With r2SCAN with HSE06 band edges, we obtain for Mg on the Ca site (Mg_Ca) in calcium magnesium pyrophosphate (CaMgP₂O₇) (P-1) a (0/1+) level relative to the valence band maximum of 1.31 eV and a (0/1+) level's depth below the conduction band minimum of 5.90 eV.
Calculations on NiTi(BO₃)₂ (R-3) with r2SCAN+U yield an incompressibility of 181 GPa.